Simulation summary

Calculations on V5Cr3 (P4/mmm) with DFT (r2SCAN) yield a log moment slope with log volume of 7.66.

Calculations on MoCr<sub>4</sub> (I4/m) with DFT (r2SCAN) yield a log moment slope with log volume of 2.20 and a hydrostatic bulk modulus of 120 GPa.

With DFT (r2SCAN), we obtain for MnPdCu<sub>6</sub> (P-6m2) a log moment slope with log volume of 0.20 and a hydrostatic bulk modulus of 153 GPa.

Calculations on Ti5Rh4Pd (Pmmm) with DFT (r2SCAN) yield a log moment slope with log volume of 4.00 and a hydrostatic bulk modulus of 189 GPa.

With DFT (r2SCAN), we obtain for MnAl3 (P42/mnm) a log moment slope with log volume of 2.16 and a hydrostatic bulk modulus of 91.8 GPa.

With DFT (r2SCAN), we obtain for MnPd6As (P4/mmm) a log moment slope with log volume of 0.12 and a hydrostatic bulk modulus of 167 GPa.

Calculations on TbV<sub>4</sub>Fe<sub>8</sub> (I4/mmm) with DFT (r2SCAN) (remark: 4f moments left out) yield a log moment slope with log volume of 1.33 and a hydrostatic bulk modulus of 133 GPa.

Calculations on Sr3Ca4Bi4 (Immm) with r²SCAN+rVV10 yield a log moment slope with log volume of -0.06 and a hydrostatic bulk modulus of 33.0 GPa.